DFT results

ZrPtGe in F-43m, (110) surface, 10.8 Å film by GGA-PBEsol => γ_surf 2.1 J/m^2
hexagonal close-packed aluminium, (10-10) surface plane, thickness t = 7.4 Å by MS2 (remark: doubtful: it includes the strain energy of another functional's geometry) => γ_surf 1.0 J/m^2; vs experiment: Al (fcc, Fm-3m): mean surface energy = 1.14 J/m²
rock-salt lanthanum monoxide, (3 3 1) surface plane by GGA-PBE => γ_surf 1.0 J/m^2
brannerite-type ZnV2O6 in C2/m, (100) surface by r2SCAN+rVV10 => γ_surf 0.9 J/m^2
tetragonal InAg3 in I4/mmm, no. 139, (1 0 0) surface plane, thickness t = 6.3 Å by PBE+D4 (remark: doubtful: it includes the strain energy of another functional's geometry) => γ_surf 1.2 J/m^2
Li2Al3AsO8 in R-3m, (10-14) surface by r²SCAN => γ_surf 1.8 J/m^2
hexagonal zirconium monosulfide (ZrS) in P63/mmc, no. 194, (10-10) surface plane, thickness t = 5.8 Å by LDA (remark: doubtful: it includes the strain energy of another functional's geometry) => γ_surf 1.4 J/m^2
rhombohedral ordered In0.4Al0.6P0.4As0.6 in R3m, no. 160, (11-20) surface plane, thickness t = 8.1 Å by GGA-PBE (remark: doubtful: it includes the strain energy of another functional's geometry) => γ_surf 0.6 J/m^2
Nb2CSb MAX phase, (11-20) surface plane, thickness t = 5.0 Å by PET-OMAD-S (machine-learned potential) => γ_surf 2.0 J/m^2
antiperovskite Ca3SbN, (1 1 0) surface plane, terminated at a different atomic plane by r2SCAN+rVV10 (remark: may be polar) => γ_surf 1.8 J/m^2
hexagonal RbPb2AsBr2 in P-6m2, no. 187, (11-20) surface plane, thickness t = 6.4 Å by r2SCAN+rVV10 => γ_surf 0.4 J/m^2
orthorhombic Cs2SnO2 in Pnma, no. 62, (1 0 1) surface plane by r2SCAN+rVV10 => γ_surf 0.3 J/m^2
Ba2PdPt2 in Cmce, (021) surface by r²SCAN => γ_surf 0.7 J/m^2
tetragonal Ti2AgIn in P4mm, no. 99, (1 1 0) surface plane, thickness t = 9.3 Å by RPBE (remark: doubtful: it includes the strain energy of another functional's geometry) => γ_surf 0.9 J/m^2
orthorhombic ordered Sn0.5Ge0.5S0.5Se0.5 in Pmc21, no. 26, (1 1 0) surface plane, thickness t = 14.6 Å by GGA-PBE (remark: doubtful: it includes the strain energy of another functional's geometry) => γ_surf 0.3 J/m^2
half-Heusler ThRhSb, (1 0 0) surface plane by r2SCAN+rVV10 => γ_surf 1.3 J/m^2
tetragonal Ba2Sb in I4/mmm, no. 139, (0 0 1) surface plane by r2SCAN+rVV10 => γ_surf 0.5 J/m^2
orthorhombic YCuS2 in Pnma, no. 62, (0 1 1) surface plane by r2SCAN+rVV10 (remark: perhaps lowered by a distortion) => γ_surf 0.7 J/m^2
tetragonal YThH4 in P4/mmm, no. 123, (1 0 0) surface plane by r2SCAN+rVV10 => γ_surf 1.5 J/m^2
orthorhombic YSc2N3 in Cmcm, no. 63, (0 0 1) surface plane, thickness t = 9.3 Å by r²SCAN => γ_surf 1.1 J/m^2
orthorhombic ThRu2B2 in Fddd, no. 70, (1 1 0) surface plane by r²SCAN => γ_surf 2.0 J/m^2
tetragonal CaLaAlO4 in I4mm, no. 107, (1 0 0) surface plane, thickness t = 7.4 Å by MACE-MPA-0 (machine-learned potential) => γ_surf 1.2 J/m^2
NbAs2 in C2/m, (40-1) surface by r²SCAN => γ_surf 1.4 J/m^2
monoclinic SrPdP in P21/c, no. 14, (1 0 0) surface plane by r²SCAN => γ_surf 0.7 J/m^2
rhombohedral Hf2Zr2C3N in R-3m, no. 166, (11-20) surface plane, thickness t = 8.2 Å by PET-OMat-S (machine-learned potential) => γ_surf 3.1 J/m^2
rhombohedral PbHgS2 in R3m, no. 160, (11-20) surface plane, thickness t = 8.2 Å by MACE-MPA-0 (machine-learned potential) => γ_surf 0.2 J/m^2
monoclinic TaW3Ag in Cm, no. 8, (0 1 0) surface plane, thickness t = 6.8 Å by GGA-PBEsol => γ_surf 2.8 J/m^2